First-principles data

* sodium lutetium fluoride NaLuF₄ (space group P3, No. 143), pair: Lu Na: a learned potential, in random cells that it relaxed and DFT didn't E_ord (MLIP energies, cells relaxed with the MLIP and not DFT) 76 meV/atom
* barium indium phosphide Ba₃In₂P₄ (space group C2/c, No. 15), La-for-Ba substitution, Wyckoff site 4e at 0, 0.1, 0.25, growth conditions giving the lowest defect formation energy: r2SCAN+rVV10 with HSE06 band edges formation energy at the VBM for charge state +1 -0.47 eV
* RbYSTe (space group R3m, No. 160): HISS lowest ω_opt(Γ) (< 0 if imaginary) 68.65 cm-1
* V₂Pd₅Pt₄ intermetallic (space group P2/m, No. 10): r²SCAN unscreened plasma frequency 3.19 eV, RMS Fermi velocity 2.58 ×10⁵ m/s, electrical resistivity times electron MFP 14.5 ×10⁻¹⁶ Ω m², lowest plasma frequency ω_p 2.21 eV, Drude plasma energy (maximum over directions) 4.29 eV, product of resistivity and electron mean free path along the most favourable axis 9.37 ×10⁻¹⁶ Ω m²
* Pr₄OsTl intermetallic (space group F4̄3m, No. 216): r²SCAN formation energy per atom -0.26 eV/atom
* Y₃CuGeS₇ (space group P6₃, No. 173): r²SCAN highest polar longitudinal optical phonon frequency 436 cm-1
* ytterbium cadmium sulfide Yb₂CdS₄ (space group Fd3̄m, No. 227): GGA-PBEsol formation energy per atom -1.39 eV/atom
* Ga₃AlN₃As (space group Pm, No. 6): GGA-PBEsol (remark: without LO-TO splitting) top zone-centre optical mode 617 cm-1
* InPO₄ (space group I4₁/amd, No. 141): PET-OMAD-S (machine-learned potential) (remark: without LO-TO splitting) top zone-centre optical mode 1028 cm-1
* Hg₃S₂Se (space group Immm, No. 71), using the Cd₃S₂Se cell parameters: GGA-PBEsol density of states within about 0.2 eV of the Fermi energy 0.437 states/eV per atom
* Al₃N₂As (space group I4̄m2, No. 119): HSE06 lowest ω_opt(Γ) (< 0 if imaginary) 145.4 cm-1
* LiUSiO₅ (space group C2/c, No. 15): r2SCAN+U shifted to the HSE06 gap refractive index n at 589 nm for polarisation normal to (100) 1.80, n_b(589 nm) 1.82, c-axis refractive index at 589 nm 1.87
* potassium chromium osmium oxide KCr₂OsO₆ (space group P6₃22, No. 182): r2SCAN+U mass density 4.81 g/cm3, energy above the convex hull of competing phases 45 meV/atom
* Li₂CaSnTe₂Se₂ (space group Fmm2, No. 42): GGA-PBEsol calculated band gap 0.82 eV
* calcium gallium nitride Ca₅Ga₂N₄ (space group Cmce, No. 64): r²SCAN unit-cell parameter a 4.850 Å, unit cell dimension b 11.13 Å, lattice parameter c 14.29 Å, mass density 3.406 g/cm3, avg. NN distance r_NN 2.177 Å; vs observed: Ca5Ga2N4 (phase not stated): density 3.42 g/cm³ (orthorhombic, X-ray density)
* (112̄0)-oriented PbGeTeO₆ surface (space group P312, No. 149), d_slab = 10.2 Å: N12 surface electron affinity χ 4.50 eV
* Ba(XeF₂)₅(AsF₆)₂ (space group Fmmm, No. 69): r²SCAN convex hull distance ΔE_hull 0.0 meV/atom, cohesive energy (E_coh) 2.59 eV/atom, mass density 4.09 g/cm3, ΔH_f (incl. SOC) -1.700 eV/atom
* Mg2SiSe4 (space group Pnma): r2SCAN+rVV10 V/N 23.1 Å3/atom
* O'3-NaMnO₂: r2SCAN+U vibrational free energy at 50 K 63 meV/atom, vibrational free energy at 100 K 61 meV/atom, vibrational free energy at 200 K 54 meV/atom, vibrational free energy at 298 K 38 meV/atom, vibrational free energy at 600 K -47 meV/atom, vibrational free energy at 1000 K -216 meV/atom
* ZnSi (space group P21/m): r²SCAN V/N 18.0 Å3/atom
* defect chalcopyrite HgAl2Se4 (space group I-4), at 600 K: r²SCAN median mean free path Λ of thermal energy carriers 45 nm, κ-weighted median phonon speed 1.8 km/s, median phonon lifetime (heat-carrying modes) 19 ps
* scandium tantalum sulfide ScTa₂S₆ (space group C2/m, No. 12): r2SCAN+rVV10 elastic stiffness C44 47.6 GPa, elastic stiffness C55 32.1 GPa, elastic stiffness C66 25.9 GPa, elastic stiffness C15 5.6 GPa, elastic stiffness C25 10.9 GPa, elastic stiffness C35 36.3 GPa
* strontium cobalt indium germanide SrCo₄In₂Ge₄ (space group I4̄2m, No. 121): r²SCAN formation energy per atom -0.22 eV/atom
* 3R-MoSeS: r2SCAN + spin-orbit coupling (remark: The undoped crystal's own electrons and holes change the coefficient by 10 μV/K or more up to 10¹⁸ per cm³ at 900 K, and the second set's often at heavier doping and lower temperature too. Those values hang on the gap, and on giving electrons and holes the same relaxation time. r2SCAN usually makes a gap too narrow. HSE06 gives these bands a gap of 1.33 eV) intrinsic Seebeck coefficient at 600 K with DOS scattering 600 μV K⁻¹, intrinsic Seebeck coefficient at 900 K with DOS scattering 448 μV K⁻¹